First-principles data

* Ta2CoAl4 in Cm: PBEsol volume of the unit cell 210.6 Å³, number of atoms in the cell 14